First-principles data

Task: estimate the r²SCAN result for Ag2PbGeS4 in Ama2.
Answer: vibrational free energy (50 K) 29 meV/atom, vibrational free energy (100 K) 22 meV/atom, vibrational free energy (298 K) -41 meV/atom, vibrational free energy (600 K) -196 meV/atom and vibrational free energy (1000 K) -460 meV/atom